Computed values

## Nb12NiGa3 (space group Pmmm)
r2SCAN meta-GGA results
mean net atomic charge of Nb from Bader analysis: 0.32 e
mean net atomic charge of Ni from Bader analysis: -1.10 e
mean net atomic charge of Ga from Bader analysis: -0.91 e

## BaAu₃Sb (space group Cmcm)
r²SCAN+rVV10 results
mean net atomic charge of Ba from Bader analysis: 1.39 e
mean net atomic charge of Au from Bader analysis: -0.50 e
mean net atomic charge of Sb from Bader analysis: 0.11 e

## PbSn₃Cl₈ (space group Pm-3m)
r²SCAN+rVV10 results
mean net atomic charge of Pb from Bader analysis: 1.38 e
mean net atomic charge of Sn from Bader analysis: 1.39 e
mean net atomic charge of Cl from Bader analysis: -0.70 e

## BaAgScTe₂Se (space group Cmcm)
r²SCAN+rVV10 results
mean net atomic charge of Ag from Bader analysis: 0.10 e
mean net atomic charge of Ba from Bader analysis: 1.41 e
mean net atomic charge of Sc from Bader analysis: 1.75 e
mean net atomic charge of Te from Bader analysis: -1.07 e
mean net atomic charge of Se from Bader analysis: -1.11 e

## LaSc₄Au₅ (space group P4/mmm)
r2SCAN meta-GGA results
mean net atomic charge of La from Bader analysis: 1.30 e
mean net atomic charge of Sc from Bader analysis: 1.66 e
mean net atomic charge of Au from Bader analysis: -1.59 e

## ScTiPt₂Cu₂Al₂ (space group P-4m2)
r2SCAN meta-GGA results
mean net atomic charge of Sc from Bader analysis: 1.60 e
mean net atomic charge of Ti from Bader analysis: 1.51 e
mean net atomic charge of Pt from Bader analysis: -2.60 e
mean net atomic charge of Cu from Bader analysis: -0.57 e
mean net atomic charge of Al from Bader analysis: 1.61 e

## Ag₃Au₇Al₂ (space group P-1)
r2SCAN meta-GGA results
mean net atomic charge of Ag from Bader analysis: 0.18 e
mean net atomic charge of Au from Bader analysis: -0.62 e
mean net atomic charge of Al from Bader analysis: 1.92 e

## HfCo₄P₂ (space group P4₂/mnm)
r2SCAN meta-GGA results
mean net atomic charge of Hf from Bader analysis: 1.82 e
mean net atomic charge of Co from Bader analysis: 0.02 e
mean net atomic charge of P from Bader analysis: -0.95 e

## Sc₂TiNi₄Ge₄ (space group Immm)
r2SCAN meta-GGA results
mean net atomic charge of Sc from Bader analysis: 1.57 e
mean net atomic charge of Ti from Bader analysis: 1.40 e
mean net atomic charge of Ni from Bader analysis: -0.40 e
mean net atomic charge of Ge from Bader analysis: -0.73 e

## Bi₅Ti₂O₁₂ (space group C2/m)
r2SCAN meta-GGA results
mean net atomic charge of Bi from Bader analysis: 2.04 e
mean net atomic charge of Ti from Bader analysis: 2.31 e
mean net atomic charge of O from Bader analysis: -1.23 e

## Pt₅Ge₂ (space group C2/c)
r2SCAN meta-GGA results
mean net atomic charge of Pt from Bader analysis: -0.34 e
mean net atomic charge of Ge from Bader analysis: 0.85 e

## Tl₄MoF₇ (space group C2/m)
r²SCAN+U results
mean net atomic charge of Tl from Bader analysis: 0.84 e
mean net atomic charge of Mo from Bader analysis: 2.17 e
mean net atomic charge of F from Bader analysis: -0.79 e